Calculated properties

Cs₂GaAcI₆ [C2/m] by r²SCAN+rVV10 => electrons per atom (filled shells, Cs 5p) 6.0, band centre from the valence band top (filled shells, Cs 5p) -8.11 eV, electrons per atom (filled shells, Ga 4s) 1.9, band centre from the valence band top (filled shells, Ga 4s) -3.28 eV, electrons per atom (filled shells, Ga 4p) 1.1, electrons per atom (filled shells, Ac 6d) 1.8